Hf2ZrN [Cmmm] / MACE-MPA-0 (machine-learned potential) / volume of the unit cell 141.3 Å³ / number of atoms in the cell 8 / volume per atom 17.67 Å³
ZrTiPdIn [P4mm] / GGA-PBEsol / volume of the unit cell (4 atoms) 72.39 Å³ / volume per atom 18.10 Å³
triiodoborane (BI3) [P63/m] / rev-vdW-DF2 / volume of the unit cell 301.8 Å³ / number of formula units Z 2 / volume per atom 37.73 Å³
PtNiCuAl3 [Amm2] / r²SCAN+rVV10 / volume of the unit cell 158.9 Å³ / number of atoms in the cell 12
NbSn4S8Se2 [P3m1] / rev-vdW-DF2 / volume of the unit cell 341.6 Å³ / number of formula units Z 1
PtHgF6 [R-3] / GGA-PBEsol / volume of the unit cell (hexagonal axes) 341.5 Å³ / number of atoms in the cell 24
PbCdSSe [R-3m] / GGA-PBEsol / volume of the unit cell (hexagonal axes, 24 atoms) 572.1 Å³
Ba2HfZrO6 [P4/mmm] / SevenNet-0 (machine-learned potential) / volume of the unit cell (10 atoms) 151.2 Å³